Computed values

compound & space group & method & remark & B/G & longitudinal acoustic velocity [km/s] & speed of sound (transverse waves) [km/s] & average sound velocity [km/s] & Debye temperature [K] & minimal lattice thermal conductivity (k$_{min}$) [W/m·K] \\
\hline
HfZr$_2$Al$_4$C$_6$ & #166 & DFT-r2SCAN & metallic, and in good metals electrons carry most of the heat & 1.38 & 8.32 & 5.05 & 5.58 & 724 & 1.9 \\
MgAu$_8$In$_2$ & #71 & DFT-r2SCAN & metallic, and in good metals electrons carry most of the heat & 6.28 & 3.10 & 1.12 & 1.27 & 142 & 0.42 \\